Simulation summary

Np2CeK2S6 (C2/m) was studied in r2SCAN+rVV10, where its magnetization M equals 0.73 Bohr magnetons per atom.